DFT results

| Crystal | Space group | Functional | Convex hull distance ΔE_hull [meV per atom] | Crystal binding energy relative to isolated atoms [eV atom⁻¹] | Crystallographic density Dx [g/cm³] |
|---|---|---|---|---|---|
| AgRu3O12 | R3c | r2SCAN | 78 | 4.13 | 2.95 |